Computed values

Formula	Symmetry	Case	Functional	Moment within spheres of topmost atoms (V) [μB]
monoclinic C2 Ti2 V1	C2/m	(001) face, top layer V, then TiC	r2SCAN meta-GGA	0.99